First-principles data

* Sc2IrAu [P4/mmm]: r2SCAN resistivity times mean free path along worst axis 16.3 ×10⁻¹⁶ Ω m²
* Ni2Pd8Ag [C2/m]: r2SCAN resistivity times mean free path along worst axis 14.7 ×10⁻¹⁶ Ω m², spin polarisation of current 46 %
* ZrIr6Zn5 [#65]: r2SCAN resistivity times mean free path along worst axis 12.5 ×10⁻¹⁶ Ω m²
* Ta2Pt9In [#123]: r2SCAN resistivity times mean free path along worst axis 48.6 ×10⁻¹⁶ Ω m²
* Ba3SrCa4 [I4/mmm]: r2SCAN resistivity times mean free path along worst axis 43.5 ×10⁻¹⁶ Ω m², spin polarisation of current 4 %
* Ti2Pd5Pt [Pbam]: r2SCAN resistivity times mean free path along worst axis 36.7 ×10⁻¹⁶ Ω m²
* Mg2Ir5B2P [#127]: r2SCAN resistivity times mean free path along worst axis 25.8 ×10⁻¹⁶ Ω m²
* CaPd5Ge2 [#71]: r2SCAN resistivity times mean free path along worst axis 29.4 ×10⁻¹⁶ Ω m²
* Ti3GaN [#127]: r2SCAN resistivity times mean free path along worst axis 23.3 ×10⁻¹⁶ Ω m², spin polarisation of current 0.0 %
* Sr2Ag4Ga3Sn [P-4m2]: r2SCAN resistivity times mean free path along worst axis 74.2 ×10⁻¹⁶ Ω m²
* Zr2TiGa2 [P4/mbm]: r2SCAN resistivity times mean free path along worst axis 42.6 ×10⁻¹⁶ Ω m²
* LaPtAuSi2 [#129]: r2SCAN resistivity times mean free path along worst axis 41.5 ×10⁻¹⁶ Ω m²
* MgAuZn11 [#12]: r2SCAN resistivity times mean free path along worst axis 13.0 ×10⁻¹⁶ Ω m²
* Mn2NiSi [#119]: r2SCAN resistivity times mean free path along worst axis 22.0 ×10⁻¹⁶ Ω m², spin polarisation of current 18 %
* Sc2NiAl8 [#123]: r2SCAN resistivity times mean free path along worst axis 33.4 ×10⁻¹⁶ Ω m²
* ScRhGe [#129]: r2SCAN resistivity times mean free path along worst axis 23.7 ×10⁻¹⁶ Ω m²
* Ca2SnBi4 [#139]: r²SCAN+rVV10 resistivity times mean free path along worst axis 23.6 ×10⁻¹⁶ Ω m²
* SrPt2Sb2 [#12]: r2SCAN resistivity times mean free path along worst axis 18.0 ×10⁻¹⁶ Ω m²
* BaMg4Ge2Si [#123]: r2SCAN resistivity times mean free path along worst axis 153 ×10⁻¹⁶ Ω m²
* Ba8RhIr2 [#12]: r²SCAN+rVV10 resistivity times mean free path along worst axis 50.0 ×10⁻¹⁶ Ω m², spin polarisation of current 9 %
* Sc3Zn2Ga [P4/mmm]: r2SCAN resistivity times mean free path along worst axis 16.8 ×10⁻¹⁶ Ω m²
* Sc3InAl [#63]: r2SCAN resistivity times mean free path along worst axis 26.2 ×10⁻¹⁶ Ω m², spin polarisation of current -14 %
* MoNi2B4 [#71]: r2SCAN resistivity times mean free path along worst axis 20.0 ×10⁻¹⁶ Ω m²
* Ca3AlSi3 [#12]: r2SCAN resistivity times mean free path along worst axis 91.2 ×10⁻¹⁶ Ω m²